| compound | symmetry | theory | result |
|---|---|---|---|
| Pr4MgNi | F-43m | r²SCAN | cell volume V 2822 Å³; number of atoms in the cell 96 |
| nickel | - | optB88-vdW | cell volume V 43.23 Å³; number of atoms in the cell 4 |
| RbLiGe2 | Imm2 | PET-MAD-S 1.6 (machine-learned potential) | cell volume V 330.3 Å³; number of formula units Z 2 |
| TlAgSe | Pnma | PET-OMat-S (machine-learned potential) | cell volume V (Z = 4) 303.9 Å³ |
| C<sub>4</sub>H<sub>5</sub>N<sub>3</sub>O<sub>5</sub> | P-1 | r2SCAN+rVV10 | cell volume V (Z = 2) 311.4 Å³ |
| ZrCo<sub>2</sub>Ge<sub>2</sub> | I4/mmm | PET-OMat-S (machine-learned potential) | cell volume V (10 atoms) 147.3 Å³ |
| In<sub>2</sub>NSb | R3m | r²SCAN | cell volume V (hexagonal axes, 12 atoms) 289.4 Å³ |
| Cu<sub>2</sub>LiKBr<sub>4</sub> | I222 | vdW-DF-C09 | cell volume V (16 atoms) 406.0 Å³ |
| Pt<sub>8</sub>Nb<sub>3</sub>Zr | Immm | r²SCAN | cell volume V 396.9 Å³; number of atoms in the cell 24 |
| Al2AsSb | P3m1 | PET-OMAD-S (machine-learned potential) | cell volume V 103.6 Å³; number of atoms in the cell 4; volume per atom 25.91 Å³ |
| Pt<sub>3</sub>Cs<sub>2</sub>S<sub>4</sub> | Fmmm | r2SCAN+rVV10 | cell volume V 943.2 Å³; number of atoms in the cell 36; volume per atom 26.20 Å³ |
| ThLa<sub>2</sub>H<sub>6</sub> | I4/mmm | r²SCAN | cell volume V 262.6 Å³; number of formula units Z 2 |
| Li<sub>2</sub>MnN<sub>2</sub>H<sub>2</sub> | P-42<sub>1</sub>m | r2SCAN+rVV10 | cell volume V 119.1 Å³; number of formula units Z 2 |
| double perovskite BYNO | - | RPBE | cell volume V 637.5 Å³; number of formula units Z 4; volume per atom 15.94 Å³ |
| Zn2MoO4F2 | C2 | r2SCAN+rVV10 | cell volume V (Z = 2) 193.7 Å³ |
| Hg<sub>2</sub>GeO<sub>4</sub> | Fddd | r2SCAN+rVV10 | cell volume V (Z = 8) 802.5 Å³ |
| Sr2TiIrO6 | I4/m | GGA-PBE | cell volume V 247.0 Å³; number of formula units Z 2 |
| Tc<sub>2</sub>Re<sub>2</sub>ZrHf | R3m | r²SCAN | cell volume V (hexagonal axes) 613.4 Å³; number of formula units Z 6; volume per atom 17.04 Å³ |
| 3C-silicon carbide | F-43m | revTPSS | cell volume V (8 atoms) 82.69 Å³ |
| dinickel nitride | P4/mmm | r²SCAN | cell volume V 27.99 Å³; number of formula units Z 1 |
| Zn<sub>2</sub>MgRbKSe<sub>4</sub> | Cm | SevenNet-l3i5 (machine-learned potential) | cell volume V 483.3 Å³; number of formula units Z 2; volume per atom 26.85 Å³ |
| Al<sub>5</sub>Zn | P6<sub>3</sub>/mmc | r²SCAN | cell volume V (Z = 2) 188.2 Å³ |
| GaNi<sub>3</sub>P<sub>3</sub> | Imm2 | r2SCAN+rVV10 | cell volume V (140 atoms) 2101 Å³ |
| Heusler Co<sub>2</sub>VSi | - | GGA-PBE | cell volume V 182.2 Å³; number of formula units Z 4 |
| Pb<sub>2</sub>Cs<sub>2</sub>Cl<sub>3</sub>Br<sub>3</sub> | P-4m2 | PET-OMAD-S (machine-learned potential) | cell volume V 380.5 Å³; number of formula units Z 1 |
| YGa<sub>2</sub>B<sub>3</sub>N<sub>6</sub> | P3m1 | GGA-PBE | cell volume V (12 atoms) 115.4 Å³; volume per atom 9.614 Å³ |
| GaIn<sub>3</sub>Te<sub>2</sub>Se<sub>2</sub> | R3m | r2SCAN+D3(BJ) | cell volume V (hexagonal axes) 750.6 Å³; number of atoms in the cell 24; volume per atom 31.28 Å³ |
| Si2TeO3 | C2 | MACE-MPA-0 (machine-learned potential) | cell volume V (12 atoms) 228.3 Å³ |
| aluminum niobate | Pnc2 | vdW-DF-cx | cell volume V (Z = 2) 121.4 Å³ |
| SnHfO<sub>4</sub> | P2<sub>1</sub>/c | SevenNet-l3i5 (machine-learned potential) | cell volume V (12 atoms) 152.2 Å³ |
| Ta<sub>2</sub>TiS<sub>2</sub>Se<sub>4</sub> | P3m1 | rev-vdW-DF2 | cell volume V 194.7 Å³; number of formula units Z 1; volume per atom 21.63 Å³ |
| La<sub>2</sub>SbBr<sub>2</sub> | P-3m1 | rev-vdW-DF2 | cell volume V 172.6 Å³; number of atoms in the cell 5 |